Crystal, Symmetry, Theory, Result
intermetallic WPd6Al, "P4/mmm, tetragonal", r2SCAN, "intraband plasma frequency 3.16 eV; Fermi velocity vF (rms) 3.31 ×10⁵ m/s; ρ0λ product 18.4 ×10⁻¹⁶ Ω m²; minimum plasma frequency 2.54 eV; ωp,max 3.43 eV; ρ0λ along the best axis 15.1 ×10⁻¹⁶ Ω m²"
intermetallic Sc2Zn3Al3, "Pm, monoclinic", r2SCAN, "intraband plasma frequency 4.68 eV; Fermi velocity vF (rms) 5.69 ×10⁵ m/s; ρ0λ product 14.0 ×10⁻¹⁶ Ω m²; minimum plasma frequency 4.51 eV; ωp,max 4.99 eV; ρ0λ along the best axis 10.5 ×10⁻¹⁶ Ω m²"
Mg3RhAg2In3, P-62m, r2SCAN, "intraband plasma frequency 5.11 eV; Fermi velocity vF (rms) 8.27 ×10⁵ m/s; ρ0λ product 17.4 ×10⁻¹⁶ Ω m²; minimum plasma frequency 4.28 eV; ωp,max 5.48 eV; ρ0λ along the best axis 15.7 ×10⁻¹⁶ Ω m²"
La4GeSiN, "Cmcm, orthorhombic", r2SCAN, "intraband plasma frequency 2.21 eV; Fermi velocity vF (rms) 3.43 ×10⁵ m/s; ρ0λ product 36.9 ×10⁻¹⁶ Ω m²; minimum plasma frequency 1.79 eV; ωp,max 2.49 eV; ρ0λ along the best axis 29.3 ×10⁻¹⁶ Ω m²"
NbGaGe, Cmcm, r2SCAN, "intraband plasma frequency 3.05 eV; Fermi velocity vF (rms) 4.92 ×10⁵ m/s; ρ0λ product 27.1 ×10⁻¹⁶ Ω m²; minimum plasma frequency 2.58 eV; ωp,max 3.75 eV; ρ0λ along the best axis 18.7 ×10⁻¹⁶ Ω m²"
intermetallic HfMnNiAl5, "I4mm, tetragonal", r2SCAN, "intraband plasma frequency 3.37 eV; Fermi velocity vF (rms) 3.35 ×10⁵ m/s; ρ0λ product 18.1 ×10⁻¹⁶ Ω m²; minimum plasma frequency 2.73 eV; ωp,max 3.65 eV; ρ0λ along the best axis 18.0 ×10⁻¹⁶ Ω m²"
intermetallic Fe2Ir, "Cmcm, orthorhombic", r2SCAN, "intraband plasma frequency 5.29 eV; Fermi velocity vF (rms) 5.96 ×10⁵ m/s; ρ0λ product 12.3 ×10⁻¹⁶ Ω m²; minimum plasma frequency 5.06 eV; ωp,max 5.43 eV; ρ0λ along the best axis 11.4 ×10⁻¹⁶ Ω m²"
ordered Pt2Ge0.5Si0.5, "P4/mmm, tetragonal", r2SCAN, "intraband plasma frequency 7.12 eV; Fermi velocity vF (rms) 11.6 ×10⁵ m/s; ρ0λ product 11.6 ×10⁻¹⁶ Ω m²; minimum plasma frequency 5.86 eV; ωp,max 9.14 eV; ρ0λ along the best axis 6.81 ×10⁻¹⁶ Ω m²"
intermetallic Ca3ZnGa2, "P4/mmm, tetragonal", r2SCAN, "intraband plasma frequency 5.93 eV; Fermi velocity vF (rms) 8.16 ×10⁵ m/s; ρ0λ product 11.9 ×10⁻¹⁶ Ω m²; minimum plasma frequency 5.91 eV; ωp,max 5.96 eV; ρ0λ along the best axis 11.9 ×10⁻¹⁶ Ω m²"
intermetallic NiPtAu, "I4mm, tetragonal", r2SCAN, "intraband plasma frequency 4.23 eV; Fermi velocity vF (rms) 3.60 ×10⁵ m/s; ρ0λ product 12.1 ×10⁻¹⁶ Ω m²; minimum plasma frequency 3.45 eV; ωp,max 4.57 eV; ρ0λ along the best axis 10.0 ×10⁻¹⁶ Ω m²"
intermetallic La3FeSn, "Pm-3m, cubic", r2SCAN, intraband plasma frequency 3.93 eV; Fermi velocity vF (rms) 6.10 ×10⁵ m/s; ρ0λ product 19.7 ×10⁻¹⁶ Ω m²
YMg14Mn, Amm2, r2SCAN, "intraband plasma frequency 4.11 eV; Fermi velocity vF (rms) 5.66 ×10⁵ m/s; ρ0λ product 18.1 ×10⁻¹⁶ Ω m²; minimum plasma frequency 3.08 eV; ωp,max 4.64 eV; ρ0λ along the best axis 14.7 ×10⁻¹⁶ Ω m²"
V5MoRu2, I4/mmm, r2SCAN, "intraband plasma frequency 5.31 eV; Fermi velocity vF (rms) 4.62 ×10⁵ m/s; ρ0λ product 9.01 ×10⁻¹⁶ Ω m²; minimum plasma frequency 5.28 eV; ωp,max 5.38 eV; ρ0λ along the best axis 8.54 ×10⁻¹⁶ Ω m²"
ScGe2 (scandium digermanide), "Cmcm, orthorhombic", r2SCAN, "intraband plasma frequency 5.55 eV; Fermi velocity vF (rms) 7.71 ×10⁵ m/s; ρ0λ product 13.1 ×10⁻¹⁶ Ω m²; minimum plasma frequency 4.20 eV; ωp,max 6.62 eV; ρ0λ along the best axis 9.65 ×10⁻¹⁶ Ω m²"
scandium palladium silicide Sc3Pd2Si3, "Cmcm, orthorhombic", r2SCAN, "intraband plasma frequency 2.58 eV; Fermi velocity vF (rms) 3.43 ×10⁵ m/s; ρ0λ product 27.6 ×10⁻¹⁶ Ω m²; minimum plasma frequency 1.47 eV; ωp,max 3.00 eV; ρ0λ along the best axis 21.0 ×10⁻¹⁶ Ω m²"
intermetallic Ca6CuIn3, "P2_1/m, monoclinic", r2SCAN, "intraband plasma frequency 1.59 eV; Fermi velocity vF (rms) 2.73 ×10⁵ m/s; ρ0λ product 56.9 ×10⁻¹⁶ Ω m²; minimum plasma frequency 1.15 eV; ωp,max 2.18 eV; ρ0λ along the best axis 32.3 ×10⁻¹⁶ Ω m²"